Simulation summary

orthorhombic La3MoO7 in Pmn21, No. 31; r2SCAN+U shifted to the HSE06 gap; computed excess of the optical onset over the energy gap: 0.13 eV; photon energy hν at the 10 per micron onset of direct absorption: 1.79 eV; ideal PCE at 0.5 μm absorber thickness (direct transitions only): 16.7 %
orthorhombic Ba2PdGe in Amm2, No. 38; r2SCAN; DOS at the Fermi level: 0.40 per eV per atom
Re2SSeTe2 in P3m1; rVV10; volume: 22.9 Å3/atom
rhombohedral Sc6TeS12 in R-3, No. 148; HSE06 (remark: doubtful); computed direct gap Eg,dir: 0.639 eV
monoclinic ZrCu2Al4 in P21/m, No. 11; r2SCAN; Im ε_inter at ħω = 3 eV: 26; Im ε_inter at ħω = 5 eV: 9.3
monoclinic CoPt3Pd4 in C2/m, No. 12; r2SCAN+rVV10; density of states within about 0.2 eV of the Fermi energy: 1.050 states/eV per atom; near-EF spin polarization: -31.92 %; largest single-site spin moment (m_max): 2.309 μB
Ca2MnIr4Si3 in P-4m2; r2SCAN; DOS at the Fermi level: 0.31 per eV per atom
Sr2Mg(BO3)2 in R-3m; r2SCAN; minimum boron–oxygen bond distance d_min: 1.38 Å; minimum magnesium–oxygen bond distance d_min: 2.07 Å; minimum strontium–oxygen bond distance d_min: 2.65 Å
CaMg2N2 in P-3m1, Nd on Ca's site, in the growth that favours it most; r2SCAN with HSE06 band edges (remark: further charges may be stable); defect formation energy at the valence band maximum (q = +1): -1.47 eV; defect formation energy at the valence band maximum (q = -1): 5.07 eV
BiCuO2 in P21/m, Ni on Cu's site; r2SCAN+rVV10 with HSE06 band edges; (+/0) defect level above the top of the valence band: 0.92 eV; (+/0) defect level below the bottom of the conduction band: 0.91 eV; (0/-) defect level above the top of the valence band: 1.74 eV; (0/-) defect level below the bottom of the conduction band: 0.09 eV
monoclinic K2Cu2NpS4 in C2/m, No. 12; r2SCAN; effective mass of electrons: 4.10 m_0
hexagonal ordered YTe0.25S0.75 in P63/mmc, No. 194; r2SCAN; Im ε_inter at ħω = 3 eV: 2.6; Im ε_inter at ħω = 5 eV: 5.1
monoclinic Rb2LiVCl6 in C2/m, No. 12; r2SCAN+U; NV (300 K): 2.1e+20 per cm³; E(VB) − E(VB−1) in the spin channel of the valence-band maximum: 0.01 eV; separation of the valence-band edges of the two spin channels: 0.81 eV
triclinic C12H14CoN4O6 in P-1, No. 2; r2SCAN+rVV10; electric field gradient Vzz at Co: -19.6 ×10²¹ V/m²; ηQ(Co): 0.26; absolute value of eQV_zz/h at the cobalt nucleus: 199 MHz; highest NQR transition frequency for Co: 42.4 MHz
beta-HfB2O5; r2SCAN shifted to the HSE06 gap; RI (long-wavelength limit): 1.89; optical permittivity ε_opt: 3.57; n(589 nm): 1.91; optical birefringence (λ → ∞): 0.015; birefringence (λ = 589 nm): 0.016; reciprocal dispersive power: 66
monoclinic Ba5Sb4 in P21/c, No. 14, Bi(Sb) (7-fold site), 1 in 16; r2SCAN; substitutional energy: 0.34 eV
Sn2BiSb in R-3m; r2SCAN+rVV10; shear elastic modulus: 27.6 GPa; Young's modulus: 71.5 GPa; Poisson coefficient: 0.29; mass density: 7.96 g/cm^3; bulk modulus under hydrostatic loading: 57.6 GPa; universal anisotropy index A^U: 2.5
monoclinic Li5WO5 in C2/m, No. 12; r2SCAN+U; E(VB) − E(VB−1) in the spin channel of the valence-band maximum: 2.30 eV
(10-10)-oriented hexagonal UCo4B surface in P6/mmm, No. 191, CoB termination above 4 Co; r2SCAN; vacuum work function: 5.08 eV
Cs2(NH3)H2 in Cm; HSE06; computed energy gap: 3.91 eV
triclinic BaAl2SiSe6 in P1, No. 1, +2.4% biaxial strain in the (010) plane, other dimensions held; PBEsol+D3(BJ); computed direct gap Eg,dir: 2.646 eV
orthorhombic Ba3In2Sn9 in Immm, No. 71; r2SCAN; Ba 5d partial density of states at the Fermi level per eV per Ba atom: 0.30; In 5s partial density of states at the Fermi level per eV per In atom: 0.12; In 5p partial density of states at the Fermi level per eV per In atom: 0.22; Sn 5s partial density of states at the Fermi level per eV per Sn atom: 0.075; Sn 5p partial density of states at the Fermi level per eV per Sn atom: 0.30
Pt6AlGa in Fm-3m, 1 + 1 superlattice; r2SCAN+rVV10 (remark: doubtful: it includes the strain energy of another functional's geometry); E_f: -0.59 eV/atom
AlB4Sb5 in R3m; LDA; E_f: 0.37 eV/atom